First-principles data

Q: What does DFT-PBEsol give for tetragonal Nb2VC3 (space group P4/mmm, tetragonal)?
A: The calculated band gap is 0.00 eV.

Q: What does DFT-PBEsol give for rhombohedral KBrF6 (space group R-3, rhombohedral)?
A: The calculated band gap is 3.93 eV.

Q: What does DFT-HSE06 give for triclinic GaNb7O12 (space group P1, triclinic)?
A: The calculated band gap is 0.00 eV.

Q: What does DFT-HSE06 give for scheelite-type CaZnF4?
A: The calculated band gap is 7.84 eV.

Q: What does DFT-r2SCAN give for orthorhombic TiZnAl (space group Imma, orthorhombic)?
A: The calculated band gap is 0.00 eV.

Q: What does r2SCAN+rVV10 give for CsNi3Ge2Si2 (space group R-3m)?
A: The calculated band gap is 0.00 eV.

Q: What does DFT-r2SCAN give for tetragonal SrRhBN (space group P4/nmm, tetragonal)?
A: The calculated band gap is 0.00 eV.

Q: What does HISS give for orthorhombic Ca2Rh2Zn (space group Immm, orthorhombic) (remark: doubtful: it relaxed to a cell whose proportions differ from the given one's by over 8%)?
A: The calculated band gap is 0.00 eV.

Task: estimate the HLE17 result for orthorhombic RbSi2N2I3 (space group Pmmn, orthorhombic).
Answer: calculated band gap 0.00 eV

Q: What does DFT-HSE06 give for tetragonal Mg2ZnO3 (space group I4/mmm, tetragonal) (4 GPa)?
A: The calculated band gap is 4.42 eV.

Q: What does HSE06+D3 give for orthorhombic HgCdTe2 (space group Pbam, orthorhombic)?
A: The calculated band gap is 1.23 eV.

Q: What does DFT-r2SCAN give for tetragonal Ca2Zn3AlGe4 (space group P-4m2, tetragonal)?
A: The calculated band gap is 0.00 eV.

Q: What does HSE03 give for the (101) surface of LiBiF4 (space group I41/a) (4.8 Å film)?
A: The calculated band gap is 6.31 eV.

Task: estimate the DFT-PBEsol result for the (0001) surface of Na3ScBr6 (space group P-31c) (19.4 Å film).
Answer: calculated band gap 3.16 eV

Q: What does DFT-HSE06 give for orthorhombic Ti6NbMoCu4 (space group Pmmm, orthorhombic) (m/n superlattice, m = 1, n = 1)?
A: The calculated band gap is 0.00 eV.

Q: What does DFT-HSE06 give for orthorhombic Cd2Sn2SSe3 (space group Pmm2, orthorhombic) (in the unit cell of Pb2Sn2SSe3)?
A: The calculated band gap is 0.58 eV.